Calculated properties

With r²SCAN, we obtain for KNiInF6 in Imma a net magnetisation per formula unit of 0.00 μ_B.
With r²SCAN, we obtain for monoclinic InV2O5 in C2/c, monoclinic a net magnetisation per formula unit of 3.00 μ_B.
With r2SCAN+rVV10, we obtain for cubic K2LiCoH6 in Fm-3m, cubic a net magnetisation per formula unit of 0.00 μ_B.
With PBEsol, we obtain for hexagonal UAgAl in P63/mmc, hexagonal (remark: another spin order may be lower) a net magnetisation per formula unit of 2.75 μ_B.